Simulation summary

crystal; symmetry; functional; formation energy per atom [eV per atom]; lab value
P-phase NaNbO3; Pbcm; r2SCAN meta-GGA; -2.74; formation enthalpy = -1315.9 kJ/mol (298 K)